{"compound": "CdCl2-type NiI2", "space_group": "No. 166", "system": "calculated at 600 K", "method": "r2SCAN+U+rVV10", "lattice contribution to the thermal conductivity along a within one grain of size 100 nm [W/m-K]": 2.5, "lattice thermal conductivity κL of an individual 100 nm crystallite along the b axis [W/m-K]": 2.5, "lattice thermal conductivity along the c axis within a single 100 nm grain [W/m-K]": 0.28}
{"compound": "open-framework Si (Si24)", "system": "calculated at 300 K", "method": "r²SCAN", "lattice contribution to the thermal conductivity along a within one grain of size 100 nm [W/m-K]": 33, "lattice thermal conductivity κL of an individual 100 nm crystallite along the b axis [W/m-K]": 12, "lattice thermal conductivity along the c axis within a single 100 nm grain [W/m-K]": 18}
{"compound": "DyBi2O4Cl", "space_group": "No. 123", "system": "calculated at 600 K", "method": "r²SCAN", "lattice contribution to the thermal conductivity along a within one grain of size 100 nm [W/m-K]": 3.8, "lattice thermal conductivity κL of an individual 100 nm crystallite along the b axis [W/m-K]": 3.8, "lattice thermal conductivity along the c axis within a single 100 nm grain [W/m-K]": 0.59}
{"compound": "HfTiS4", "space_group": "No. 12", "system": "calculated at 300 K", "method": "r2SCAN+rVV10", "lattice contribution to the thermal conductivity along a within one grain of size 100 nm [W/m-K]": 1.1, "lattice thermal conductivity κL of an individual 100 nm crystallite along the b axis [W/m-K]": 4.3, "lattice thermal conductivity along the c axis within a single 100 nm grain [W/m-K]": 2.4}
{"compound": "Ca3CrN3", "space_group": "No. 63", "system": "calculated at 600 K", "method": "r²SCAN", "lattice contribution to the thermal conductivity along a within one grain of size 100 nm [W/m-K]": 2.9, "lattice thermal conductivity κL of an individual 100 nm crystallite along the b axis [W/m-K]": 3.0, "lattice thermal conductivity along the c axis within a single 100 nm grain [W/m-K]": 3.6}
{"compound": "Mg2FeAsO6", "space_group": "No. 146", "system": "calculated at 300 K", "method": "r2SCAN+U", "lattice contribution to the thermal conductivity along a within one grain of size 100 nm [W/m-K]": 7.7, "lattice thermal conductivity κL of an individual 100 nm crystallite along the b axis [W/m-K]": 7.7, "lattice thermal conductivity along the c axis within a single 100 nm grain [W/m-K]": 7.0}
{"compound": "BaGeSe3", "space_group": "No. 64", "system": "calculated at 300 K", "method": "r2SCAN+rVV10", "lattice contribution to the thermal conductivity along a within one grain of size 100 nm [W/m-K]": 0.72, "lattice thermal conductivity κL of an individual 100 nm crystallite along the b axis [W/m-K]": 0.44, "lattice thermal conductivity along the c axis within a single 100 nm grain [W/m-K]": 0.46}
{"compound": "Ca2CdP2", "space_group": "No. 36", "system": "calculated at 300 K", "method": "r²SCAN", "lattice contribution to the thermal conductivity along a within one grain of size 100 nm [W/m-K]": 2.4, "lattice thermal conductivity κL of an individual 100 nm crystallite along the b axis [W/m-K]": 1.2, "lattice thermal conductivity along the c axis within a single 100 nm grain [W/m-K]": 1.6}